[GGA-PBEsol] Cu8Ga (space group I4/mmm): lowest optical-branch frequency at the BZ center (negative for an imaginary mode) = 141.1 cm^-1
[GGA-PBEsol] BeIn₂SnAs₂P₂ (space group No. 5): lowest optical-branch frequency at the BZ center (negative for an imaginary mode) = 67.79 cm^-1
[rigid-ion Morse (force field)] CaZnO₂ (space group No. 62): lowest optical-branch frequency at the BZ center (negative for an imaginary mode) = 67.84 cm^-1
[PET-MAD-S 1.6 (machine-learned potential)] AuCd₂AlSe₄ (space group No. 121), fixed AgCd₂AlSe₄ cell: lowest optical-branch frequency at the BZ center (negative for an imaginary mode) = -38.42 cm^-1
[GGA-PBEsol] silver(II) sulfate (AgSO₄) (space group No. 2), biaxial ε_∥ = +1.5%, (010) plane: lowest optical-branch frequency at the BZ center (negative for an imaginary mode) = 64.51 cm^-1
[LDA] HfIrAl (space group No. 216): lowest optical-branch frequency at the BZ center (negative for an imaginary mode) = 144.6 cm^-1
[GGA-PBEsol] MgHgBe₂Te₄ (space group No. 156): lowest optical-branch frequency at the BZ center (negative for an imaginary mode) = 18.77 cm^-1
[LDA] InAl₃P₄ (space group No. 156): lowest optical-branch frequency at the BZ center (negative for an imaginary mode) = 57.83 cm^-1
[HSE06] VMoSi₂C₄ (space group No. 156), pressurized to 4 GPa: lowest optical-branch frequency at the BZ center (negative for an imaginary mode) = 78.34 cm^-1
[r²SCAN+D3(BJ)] Ba₂MgCl₆ (space group No. 189): lowest optical-branch frequency at the BZ center (negative for an imaginary mode) = 48.03 cm^-1, relative permittivity ε_r (electronic contribution, averaged over directions) = 3.293, orientationally averaged refractive index in the long-wavelength limit = 1.815, optical birefringence (extraordinary minus ordinary) = -0.028 [experiment: Ba2MgCl6 (phase not stated): refractive index 1.726 (at 589 nm, greatest principal value)]
[MACE-MPA-0+D3(BJ) (machine-learned potential)] LuGaAl₂S₆ (space group No. 160): lowest optical-branch frequency at the BZ center (negative for an imaginary mode) = 37.90 cm^-1
[r²SCAN] chalcopyrite copper aluminum diselenide, biaxial ε_∥ = -1%, (100) plane: lowest optical-branch frequency at the BZ center (negative for an imaginary mode) = 62.84 cm^-1, relative permittivity ε_r (electronic contribution, averaged over directions) = 6.948, orientationally averaged refractive index in the long-wavelength limit = 2.636 [experiment: unstrained CuAlSe2 (I-42d): electronic permittivity 6.3 (298 K, from refractive index squared); unstrained CuAlSe2 (chalcopyrite, I-42d): refractive index 2.6]
[PET-OMAD-S (machine-learned potential)] SiSn (space group No. 187), pressurized to 3 GPa: lowest optical-branch frequency at the BZ center (negative for an imaginary mode) = 37.70 cm^-1, κ_l,avg (300 K) = 27.09 W/mK, phonon thermal conductivity perpendicular to the c-axis at 300 K = 28.91 W/mK, κ_L,c(300 K) = 23.45 W/mK, isotopically pure lattice thermal conductivity κ_pure at 300 K, averaged over x, y and z = 29.99 W/mK
[r²SCAN] SrCaMgPAs (space group No. 36): lowest optical-branch frequency at the BZ center (negative for an imaginary mode) = 82.87 cm^-1
[GGA-PBEsol] SrZrAu₂Zn₂ (space group No. 164): lowest optical-branch frequency at the BZ center (negative for an imaginary mode) = 64.85 cm^-1, phonon resistivity ρ_ph perpendicular to c at T = 300 K = 24.70 μΩ cm, phonon resistivity ρ_ph parallel to c at T = 300 K = 94.16 μΩ cm, electron-phonon coupling parameter = 0.441, electron MFP at 300 K = 5.213 nm
[GGA-PBEsol] Sc₂AgGa (space group No. 225): lowest optical-branch frequency at the BZ center (negative for an imaginary mode) = 85.69 cm^-1
[MACE-MPA-0 (machine-learned potential)] AgCuHgSnS₄ (space group No. 82), biaxial ε_∥ = +0.5%, (100) plane: lowest optical-branch frequency at the BZ center (negative for an imaginary mode) = 35.32 cm^-1
[GGA-PBEsol] Pb2Hg4Se3S3 (space group P1): lowest optical-branch frequency at the BZ center (negative for an imaginary mode) = 16.69 cm^-1, relative permittivity ε_r (electronic contribution, averaged over directions) = 9.917, orientationally averaged refractive index in the long-wavelength limit = 3.149
[GGA-PBEsol] half-Heusler ScRhTe: lowest optical-branch frequency at the BZ center (negative for an imaginary mode) = 178.5 cm^-1
[GGA-PBEsol] ScPt₃Al₂ (space group No. 123): lowest optical-branch frequency at the BZ center (negative for an imaginary mode) = 63.25 cm^-1
[PET-OMAD-S (machine-learned potential)] Y₂LiSn (space group No. 123): lowest optical-branch frequency at the BZ center (negative for an imaginary mode) = 84.82 cm^-1
[PET-OMat-S (machine-learned potential)] Ba₄AgZn (space group No. 123): lowest optical-branch frequency at the BZ center (negative for an imaginary mode) = 20.07 cm^-1
[r²SCAN+D3(BJ)] NbTi₂Se₆ (space group No. 148): lowest optical-branch frequency at the BZ center (negative for an imaginary mode) = 91.63 cm^-1
[HISS] ZrInAl₂ (space group No. 119): lowest optical-branch frequency at the BZ center (negative for an imaginary mode) = 137.1 cm^-1